{"formula": "In6 Pd1 Rh5", "sg": "#65", "xc": "DFT (r2SCAN)", "ε″ (interband, 3 eV)": 9.7, "ε″ (interband, 5 eV)": 10}
{"formula": "Y6P5", "sg": "C2/m", "xc": "DFT (r2SCAN)", "ε″ (interband, 0.5 eV)": 18, "ε″ (interband, 0.75 eV)": 13, "ε″ (interband, 1 eV)": 10, "ε″ (interband, 1.25 eV)": 6.0, "ε″ (interband, 1.5 eV)": 4.1, "ε″ (interband, 2 eV)": 8.0}
{"formula": "Ge1 Mg2 Pt3", "sg": "#194", "xc": "DFT (r2SCAN)", "ε″ (interband, 0.5 eV)": 41, "ε″ (interband, 0.75 eV)": 34, "ε″ (interband, 1 eV)": 34, "ε″ (interband, 1.25 eV)": 31, "ε″ (interband, 1.5 eV)": 32, "ε″ (interband, 2 eV)": 18}
{"formula": "Mo2 Ta1 W1", "sg": "#71", "xc": "DFT (r2SCAN)", "ε″ (interband, 3 eV)": 22, "ε″ (interband, 5 eV)": 20}
{"formula": "LaAu11Al", "sg": "C2/m", "xc": "DFT (r2SCAN)", "ε″ (interband, 0.5 eV)": 105, "ε″ (interband, 0.75 eV)": 64, "ε″ (interband, 1 eV)": 47, "ε″ (interband, 1.25 eV)": 39, "ε″ (interband, 1.5 eV)": 25, "ε″ (interband, 2 eV)": 16}
{"formula": "Au1 Cu1 Pt1 Sc1", "sg": "#119", "xc": "DFT (r2SCAN)", "ε″ (interband, 3 eV)": 16, "ε″ (interband, 5 eV)": 9.8}
{"formula": "La6 P2 Si1 Te3", "sg": "#12", "xc": "r2SCAN+rVV10", "ε″ (interband, 0.5 eV)": 1.7, "ε″ (interband, 0.75 eV)": 1.6, "ε″ (interband, 1 eV)": 3.9, "ε″ (interband, 1.25 eV)": 5.3, "ε″ (interband, 1.5 eV)": 5.5, "ε″ (interband, 2 eV)": 3.7}
{"formula": "C2 Si1 V5", "sg": "#140", "xc": "DFT (r2SCAN)", "ε″ (interband, 3 eV)": 14, "ε″ (interband, 5 eV)": 9.2}
{"formula": "K2Mo3As3", "sg": "P-6m2", "xc": "r2SCAN+rVV10", "ε″ (interband, 3 eV)": 9.2, "ε″ (interband, 5 eV)": 9.3}
{"formula": "InBi2", "sg": "I4/mmm", "xc": "r2SCAN+rVV10", "ε″ (interband, 3 eV)": 15, "ε″ (interband, 5 eV)": 4.5}
{"formula": "Ba1 La2 Mg1", "sg": "#99", "xc": "DFT (r2SCAN)", "ε″ (interband, 0.5 eV)": 76, "ε″ (interband, 0.75 eV)": 62, "ε″ (interband, 1 eV)": 43, "ε″ (interband, 1.25 eV)": 29, "ε″ (interband, 1.5 eV)": 22, "ε″ (interband, 2 eV)": 15}
{"formula": "Ba1 Ga2 La2 Ni4", "sg": "#12", "xc": "DFT (r2SCAN)", "ε″ (interband, 0.5 eV)": 71, "ε″ (interband, 0.75 eV)": 46, "ε″ (interband, 1 eV)": 32, "ε″ (interband, 1.25 eV)": 25, "ε″ (interband, 1.5 eV)": 20, "ε″ (interband, 2 eV)": 18}
{"formula": "Ca1 La1 Pd4 Si4", "sg": "#123", "xc": "DFT (r2SCAN)", "ε″ (interband, 3 eV)": 7.4, "ε″ (interband, 5 eV)": 7.3}
{"formula": "Ge2 Pd1 Rh1 Sr1", "sg": "#119", "xc": "DFT (r2SCAN)", "ε″ (interband, 0.5 eV)": 74, "ε″ (interband, 0.75 eV)": 32, "ε″ (interband, 1 eV)": 20, "ε″ (interband, 1.25 eV)": 13, "ε″ (interband, 1.5 eV)": 12, "ε″ (interband, 2 eV)": 10}
{"formula": "ZrSi2", "sg": "Cmcm", "xc": "DFT (r2SCAN)", "ε″ (interband, 3 eV)": 20, "ε″ (interband, 5 eV)": 14}
{"formula": "Rh1 Sc3 Te2 Zr3", "sg": "#189", "xc": "DFT (r2SCAN)", "ε″ (interband, 0.5 eV)": 62, "ε″ (interband, 0.75 eV)": 40, "ε″ (interband, 1 eV)": 37, "ε″ (interband, 1.25 eV)": 33, "ε″ (interband, 1.5 eV)": 23, "ε″ (interband, 2 eV)": 15}
{"formula": "Ba2CaYTe4", "sg": "P2/m", "xc": "r2SCAN+rVV10", "ε″ (interband, 3 eV)": 3.6, "ε″ (interband, 5 eV)": 8.5}
{"formula": "Ga1 Y2 Zn2", "sg": "#12", "xc": "DFT (r2SCAN)", "ε″ (interband, 3 eV)": 10, "ε″ (interband, 5 eV)": 8.8}
{"formula": "Ga2 Pt2 Sr1", "sg": "#139", "xc": "DFT (r2SCAN)", "ε″ (interband, 3 eV)": 9.2, "ε″ (interband, 5 eV)": 5.5}
{"formula": "Ba5 In1 Zn5", "sg": "#187", "xc": "DFT (r2SCAN)", "ε″ (interband, 3 eV)": 12, "ε″ (interband, 5 eV)": 3.9}
{"formula": "Au1 Nb2 Sn1", "sg": "#123", "xc": "DFT (r2SCAN)", "ε″ (interband, 3 eV)": 15, "ε″ (interband, 5 eV)": 13}
{"formula": "In4 Pd1 Rh3", "sg": "#166", "xc": "DFT (r2SCAN)", "ε″ (interband, 3 eV)": 9.3, "ε″ (interband, 5 eV)": 10}
{"formula": "Au6 Ga1 Si1", "sg": "#2", "xc": "DFT (r2SCAN)", "ε″ (interband, 3 eV)": 6.9, "ε″ (interband, 5 eV)": 5.6}
{"formula": "Ba2 Ga3 Ge1", "sg": "#69", "xc": "DFT (r2SCAN)", "ε″ (interband, 3 eV)": 15, "ε″ (interband, 5 eV)": 8.2}
{"formula": "Al1 Au4 Sc5", "sg": "#123", "xc": "DFT (r2SCAN)", "ε″ (interband, 3 eV)": 8.6, "ε″ (interband, 5 eV)": 7.2}
{"formula": "As2 Sb1 Sr2", "sg": "#127", "xc": "r2SCAN+rVV10", "ε″ (interband, 0.5 eV)": 26, "ε″ (interband, 0.75 eV)": 24, "ε″ (interband, 1 eV)": 31, "ε″ (interband, 1.25 eV)": 36, "ε″ (interband, 1.5 eV)": 23, "ε″ (interband, 2 eV)": 15}
{"formula": "Ga2 In1", "sg": "#139", "xc": "DFT (r2SCAN)", "ε″ (interband, 0.5 eV)": 105, "ε″ (interband, 0.75 eV)": 60, "ε″ (interband, 1 eV)": 45, "ε″ (interband, 1.25 eV)": 43, "ε″ (interband, 1.5 eV)": 45, "ε″ (interband, 2 eV)": 16}
{"formula": "Rh2 Si4 Y1", "sg": "#62", "xc": "DFT (r2SCAN)", "ε″ (interband, 0.5 eV)": 34, "ε″ (interband, 0.75 eV)": 26, "ε″ (interband, 1 eV)": 19, "ε″ (interband, 1.25 eV)": 16, "ε″ (interband, 1.5 eV)": 16, "ε″ (interband, 2 eV)": 17}
{"formula": "As2 Ni4 Yb1", "sg": "#136", "xc": "DFT (r2SCAN)", "ε″ (interband, 0.5 eV)": 105, "ε″ (interband, 0.75 eV)": 51, "ε″ (interband, 1 eV)": 31, "ε″ (interband, 1.25 eV)": 24, "ε″ (interband, 1.5 eV)": 17, "ε″ (interband, 2 eV)": 15}
{"formula": "Mn5 Mo1 Nb4", "sg": "#123", "xc": "DFT (r2SCAN)", "ε″ (interband, 3 eV)": 25, "ε″ (interband, 5 eV)": 16}
{"formula": "Ge3 Ir6 La1 Si1", "sg": "#187", "xc": "DFT (r2SCAN)", "ε″ (interband, 3 eV)": 19, "ε″ (interband, 5 eV)": 11}
{"formula": "Co1 Ni1 V1", "sg": "#63", "xc": "DFT (r2SCAN)", "ε″ (interband, 0.5 eV)": 42, "ε″ (interband, 0.75 eV)": 62, "ε″ (interband, 1 eV)": 50, "ε″ (interband, 1.25 eV)": 36, "ε″ (interband, 1.5 eV)": 44, "ε″ (interband, 2 eV)": 46}